Computed values

Formula	Symmetry	Method	Remark	Result
Dy$_{3}$LaCo$_{2}$Al$_{6}$	No. 194	PBE	-	unit cell volume 499.2 Å³; number of formula units Z 2; volume per atom 20.80 Å³
ZnSb$_{2}$	No. 122	r2SCAN+rVV10	-	unit cell volume (Z = 8) 781.2 Å³
Cd4Hg2SeSTe4	C2	PET-MAD-S 1.6 (machine-learned potential)	-	cell volume V 781.5 Å³; number of atoms in the cell 24; volume per atom 32.56 Å³
A15 Nb3Al	Pm-3n	PET-OMat-S (machine-learned potential)	-	cell volume V 141.7 Å³; number of atoms in the cell 8
beta-HgS	-	MACE-MPA-0 (machine-learned potential)	-	cell volume V 217.1 Å³; number of formula units Z 4
Mn$_{5}$FeCo$_{4}$	No. 123	r2SCAN	doubtful	conventional cell volume 116.0 Å³; number of atoms in the cell 10
GaSbO$_{3}$	No. 160	MACE-MPA-0 (machine-learned potential)	-	volume of the conventional unit cell (hexagonal axes) 200.2 Å³; number of formula units Z 3
BeZn$_{4}$S$_{3}$Se$_{2}$	No. 119	PBEsol	-	unit-cell volume (20 atoms) 387.4 Å³
NaVF$_{3}$	No. 161	r2SCAN	-	cell volume (hexagonal axes) 375.3 Å³; number of formula units Z 6; volume per atom 12.51 Å³
HfAuAl	No. 187	r2SCAN+rVV10	-	volume of the conventional unit cell (3 atoms) 53.46 Å³
Ge4Si	R3m	optB88-vdW	-	unit cell volume (hexagonal axes) 707.9 Å³; number of formula units Z 6; volume per atom 23.60 Å³
Cu3Ag4	I4/mmm	r2SCAN	-	volume of the conventional unit cell 207.1 Å³; number of formula units Z 2
YPd$_{4}$Al$_{8}$	No. 139	r2SCAN	-	cell volume (Z = 2) 416.8 Å³
LaPbTe2	P4/mmm	PET-OMAD-S (machine-learned potential)	-	unit cell volume 133.1 Å³; number of formula units Z 1
Sb2SO6	C2/c	PBEsol	doubtful: two programs disagree under PBEsol	conventional cell volume (Z = 4) 482.5 Å³
Li2TaNbO6	R3	PBEsol	-	unit cell volume (hexagonal axes) 332.3 Å³; number of formula units Z 3; volume per atom 11.08 Å³
Y$_{2}$CoSn$_{3}$	No. 8	PET-OMat-S (machine-learned potential)	-	cell volume V 281.9 Å³; number of formula units Z 2; volume per atom 23.49 Å³
FrGaO2	I-42d	AM05	-	unit cell volume (16 atoms) 293.7 Å³
Li3Ir	Fm-3m	r2SCAN	-	unit cell volume 208.0 Å³; number of atoms in the cell 16
Ti$_{6}$Fe$_{4}$ZnIn	No. 139	AM05	-	unit-cell volume 332.3 Å³; number of formula units Z 2; volume per atom 13.85 Å³
BaZnGa$_{3}$	No. 107	r2SCAN	-	unit-cell volume 221.0 Å³; number of formula units Z 2
AlIn$_{2}$BN$_{4}$	No. 8	PBE	-	cell volume V 188.0 Å³; number of atoms in the cell 16
LaCo$_{2}$Ga$_{5}$	No. 71	r2SCAN	-	volume of the unit cell (Z = 2) 268.8 Å³; volume per atom 16.80 Å³
Hf$_{2}$WAl$_{3}$	No. 166	r2SCAN+SOC	-	cell volume V (hexagonal axes, Z = 3) 313.1 Å³; volume per atom 17.40 Å³